Calculated properties

HfPd3Zn2 (P4/mmm, #123), on the lattice of NbPd3Zn2 by r2SCAN meta-GGA → room-temperature resistivity 12.8 μΩ cm
Ir2PtTe6 (C2/m, #12) by r2SCAN+rVV10 → imaginary part of the dielectric constant due to interband transitions at 3 eV 17, imaginary part of the dielectric constant due to interband transitions at 5 eV 8.1
InO4Ru (P21/c, #14) by r2SCAN meta-GGA → maximum spin moment within an atomic sphere 1.43 μ_B, stabilization energy of the best altermagnetic state over the best competing magnetic state -0.9 meV per magnetic atom
As2BrCa4H (R-3m, #166), R-3m order with 40% unlike pairs by r2SCAN meta-GGA → lattice parameter along the a axis 4.303 angstrom, cell length c 38.30 angstrom, crystal density 3.173 g cm⁻³, mean nearest-neighbour (NN) spacing 2.914 angstrom